cubic strontium titanium oxide in Pm-3m, cubic by r2SCAN+D3(BJ) -> unit cell volume 59.09 Å³, number of formula units Z 1
ScAl4N5 in Imm2, orthorhombic by PET-MAD-S 1.6 (machine-learned potential) -> cell volume V 223.6 Å³, number of formula units Z 2
Ba3SrGe2 in P-62m, hexagonal by r2SCAN meta-GGA -> cell volume 675.0 Å³, number of formula units Z 3
ReO3-type tungstic oxide by r2SCAN meta-GGA -> volume of the unit cell (4 atoms) 55.21 Å³, volume per atom 13.80 Å³
CdY3Al2 in P4/mmm, tetragonal by r2SCAN meta-GGA -> volume of the conventional unit cell 145.6 Å³, number of atoms in the cell 6, volume per atom 24.27 Å³
Al3PAs2 in I-4m2, tetragonal by GGA-PBEsol -> cell volume V (12 atoms) 264.5 Å³, volume per atom 22.04 Å³
PtPd3Ge2Si2 in Amm2, orthorhombic by GGA-PBEsol -> unit cell volume (Z = 2) 236.2 Å³
Sr2CrGeO6 in Fm-3m, cubic by r2SCAN+U -> cell volume (Z = 4) 445.2 Å³
RuIr in P-6m2, hexagonal by rev-vdW-DF2 -> cell volume V 27.89 Å³, number of formula units Z 1, volume per atom 13.94 Å³
Ac6OsI10 in P-1, triclinic by r2SCAN+rVV10 -> unit cell volume 769.6 Å³, number of atoms in the cell 17, volume per atom 45.27 Å³
C12H12N2Po2 in P-1, triclinic by HSE06+D3 -> volume of the unit cell (28 atoms) 335.4 Å³
cubic potassium metaniobate by r2SCANh -> conventional cell volume 63.20 Å³, number of formula units Z 1
B2NP in P3m1 by DFT-LDA -> volume of the unit cell 34.04 Å³, number of formula units Z 1, volume per atom 8.511 Å³
LaPtIrGe2 in I-4m2 by r2SCAN meta-GGA -> unit cell volume (Z = 2) 188.6 Å³
cubic perovskite KSnI3 in Pm-3m by r2SCAN meta-GGA -> unit cell volume (Z = 1) 237.9 Å³, volume per atom 47.59 Å³
Zr5Ge3 in P63/mcm, hexagonal by RPBE -> volume of the conventional unit cell 325.8 Å³, number of atoms in the cell 16, volume per atom 20.36 Å³
Pb6S2Te3Se in Cm, monoclinic by HSE06 hybrid DFT -> volume of the unit cell 744.9 Å³, number of formula units Z 2
neodymium orthochromite in Pm-3m, cubic by MACE-MPA-0 (machine-learned potential) (remark: not the ground state) -> conventional cell volume 59.39 Å³, number of formula units Z 1
Ta4Ni3 in P6/mmm by DFT-LDA -> cell volume 98.28 Å³, number of formula units Z 1
Ag3Sn in I4/mmm, tetragonal by GGA-PBEsol -> cell volume V (Z = 2) 145.6 Å³
Bi2Se3 in P21/m by DFT-LDA -> unit cell volume 293.3 Å³, number of formula units Z 2, volume per atom 29.33 Å³
BaSr2RhBO2N in P4/nmm, tetragonal by r2SCAN+rVV10 -> conventional cell volume (Z = 2) 265.3 Å³
Ta3Te in Pm-3n by r2SCAN meta-GGA -> volume of the conventional unit cell 147.0 Å³, number of formula units Z 2
TiRe2Si in Fm-3m, cubic by BEEF-vdW -> unit cell volume 226.9 Å³, number of formula units Z 4, volume per atom 14.18 Å³
Au2InGe in Pmmn by r2SCAN meta-GGA -> cell volume (8 atoms) 166.5 Å³
L12 LiAl3 by PBE+D3 -> volume of the conventional unit cell (Z = 1) 63.14 Å³
ZnGa2STe2Se in P1 by PET-MAD-S 1.6 (machine-learned potential) -> cell volume 187.1 Å³, number of atoms in the cell 7, volume per atom 26.73 Å³
Be3Cd2Zn2Te7 in R3m by GGA-PBEsol -> unit cell volume (hexagonal axes) 1134 Å³, number of atoms in the cell 42, volume per atom 27.00 Å³
Co4AgAl5 in P4/mmm, tetragonal by HSE03 (remark: doubtful) -> conventional cell volume (Z = 1) 126.1 Å³, volume per atom 12.61 Å³
Mg7Sn2Sb2 in R-3m by r2SCAN+rVV10 -> conventional cell volume (hexagonal axes, Z = 3) 849.4 Å³
TiHf3S6Se2 in R-3m by PET-OMAD-S (machine-learned potential) -> unit cell volume (hexagonal axes, 36 atoms) 785.1 Å³
Ti3SiC in Pnma, orthorhombic by r2SCAN meta-GGA -> unit cell volume (20 atoms) 268.6 Å³, volume per atom 13.43 Å³